DFT results

Crystal & Symmetry & Functional & Remark & Result \\
\hline
PaTi4S8 & R-3m, #166 & HSE & - & magnitude of the largest Ti magnetic moment within atomic spheres 0.90 Bohr magnetons \\
K2Fe(CO3)2 & C2/m, #12 & HSE & - & magnitude of the largest Fe magnetic moment within atomic spheres 3.50 Bohr magnetons \\
Co2OF3 & Imma, #74 & HSE & - & magnitude of the largest Co magnetic moment within atomic spheres 2.88 Bohr magnetons; magnitude of the largest O magnetic moment within atomic spheres 0.34 Bohr magnetons \\
BiMn3O8 & P4332, #212 & HSE & - & magnitude of the largest Mn magnetic moment within atomic spheres 2.61 Bohr magnetons; magnitude of the largest O magnetic moment within atomic spheres 0.13 Bohr magnetons \\
IrH2F6 & P21/c, #14 & HSE & - & magnitude of the largest Ir magnetic moment within atomic spheres 0.49 Bohr magnetons; magnitude of the largest F magnetic moment within atomic spheres 0.11 Bohr magnetons \\
Na4UMo4O16 & I41/a, #88 & HSE & - & magnitude of the largest U magnetic moment within atomic spheres 1.72 Bohr magnetons \\
Ca3Fe5Sn3O16 & Pm, #6 & HSE & - & magnitude of the largest Fe magnetic moment within atomic spheres 4.06 Bohr magnetons; magnitude of the largest O magnetic moment within atomic spheres 0.29 Bohr magnetons \\
MnPtF6 & R-3 & HSE & - & magnitude of the largest Mn magnetic moment within atomic spheres 4.23 Bohr magnetons \\
AgCo(SeO4)2 & C2/m, #12 & HSE & - & magnitude of the largest Co magnetic moment within atomic spheres 2.62 Bohr magnetons; magnitude of the largest Ag magnetic moment within atomic spheres 0.53 Bohr magnetons \\
Na(NO3)2(O2) & P-1, #2 & HSE & - & magnitude of the largest O magnetic moment within atomic spheres 0.41 Bohr magnetons \\
CrVO3 & P1, #1 & HSE & - & magnitude of the largest Cr magnetic moment within atomic spheres 2.44 Bohr magnetons; magnitude of the largest V magnetic moment within atomic spheres 1.51 Bohr magnetons \\
NiCoFeO4 & Imma, #74 & HSE & - & magnitude of the largest Fe magnetic moment within atomic spheres 3.77 Bohr magnetons; magnitude of the largest Ni magnetic moment within atomic spheres 1.63 Bohr magnetons \\
Cu2CoTi3S8 & R-3m & HSE & - & magnitude of the largest Co magnetic moment within atomic spheres 0.87 Bohr magnetons; magnitude of the largest Ti magnetic moment within atomic spheres 0.14 Bohr magnetons \\
Rb3Cd2NiF9 & P-3m1 & HSE & - & magnitude of the largest Ni magnetic moment within atomic spheres 1.76 Bohr magnetons \\
KCeCu2Cl8 & P-1 & HSE & - & magnitude of the largest Cu magnetic moment within atomic spheres 0.37 Bohr magnetons \\
BiAlOsO6 & P312 & HSE & - & magnitude of the largest Os magnetic moment within atomic spheres 0.89 Bohr magnetons \\
CuFe5O8 & F-43m, #216 & HSE & - & magnitude of the largest Fe magnetic moment within atomic spheres 3.98 Bohr magnetons; magnitude of the largest O magnetic moment within atomic spheres 0.39 Bohr magnetons; magnitude of the largest Cu magnetic moment within atomic spheres 0.24 Bohr magnetons \\
Fr2CoO3 & Cmcm & HSE & - & magnitude of the largest Co magnetic moment within atomic spheres 2.96 Bohr magnetons; magnitude of the largest O magnetic moment within atomic spheres 0.50 Bohr magnetons \\
Rb4U3Si4O17 & C2/m & HSE & - & magnitude of the largest U magnetic moment within atomic spheres 1.67 Bohr magnetons \\
SrCu(OH)4·H2O & P2/c, #13 & HSE & - & magnitude of the largest Cu magnetic moment within atomic spheres 0.73 Bohr magnetons \\
Li3Ni4SbO8 & C2/m, #12 & HSE & - & magnitude of the largest Ni magnetic moment within atomic spheres 1.70 Bohr magnetons; magnitude of the largest O magnetic moment within atomic spheres 0.10 Bohr magnetons \\
Sm3IrO7 & Pm, #6 & HSE & 4f moments left out & magnitude of the largest Ir magnetic moment within atomic spheres 0.88 Bohr magnetons; magnitude of the largest O magnetic moment within atomic spheres 0.22 Bohr magnetons \\
CsCdVBr6 & C2, #5 & HSE & - & magnitude of the largest V magnetic moment within atomic spheres 1.84 Bohr magnetons \\
Fe2OsBr8 & C2/m, #12 & HSE & - & magnitude of the largest Fe magnetic moment within atomic spheres 3.49 Bohr magnetons; magnitude of the largest Os magnetic moment within atomic spheres 1.30 Bohr magnetons \\
KPtTeO6 & P312, #149 & HSE & - & magnitude of the largest Pt magnetic moment within atomic spheres 0.33 Bohr magnetons; magnitude of the largest O magnetic moment within atomic spheres 0.21 Bohr magnetons \\
CuPdO2 & Pmna, #53 & HSE & - & magnitude of the largest Cu magnetic moment within atomic spheres 0.72 Bohr magnetons \\
CaLaCrWO6 & Pc, #7 & HSE & - & magnitude of the largest Cr magnetic moment within atomic spheres 2.35 Bohr magnetons; magnitude of the largest W magnetic moment within atomic spheres 0.83 Bohr magnetons \\
Li2CrTiO4 & Pnma, #62 & HSE & - & magnitude of the largest Cr magnetic moment within atomic spheres 2.41 Bohr magnetons; magnitude of the largest Ti magnetic moment within atomic spheres 0.66 Bohr magnetons \\
NaYbNiWO6 & P21, #4 & HSE & - & magnitude of the largest Ni magnetic moment within atomic spheres 1.72 Bohr magnetons; magnitude of the largest Yb magnetic moment within atomic spheres 0.99 Bohr magnetons \\
NiGa2TeO6 & C2/c, #15 & HSE & - & magnitude of the largest Ni magnetic moment within atomic spheres 1.72 Bohr magnetons \\
LaV(PO4)2 & C2/m & HSE & - & magnitude of the largest V magnetic moment within atomic spheres 1.54 Bohr magnetons \\
Sr2FeHfO6 & C2/m, #12 & HSE & - & magnitude of the largest Fe magnetic moment within atomic spheres 3.41 Bohr magnetons \\